Computed values

Q: What does r²SCAN+rVV10 give for rhombohedral La3CaBa4Te8 (R-3m)?
A: The mean atomic volume is 38 Å3/atom.

Task: estimate the hybrid DFT (HSE06) result for monoclinic Ca6SeTe5 (C2/m).
Answer: mean atomic volume 31 Å3/atom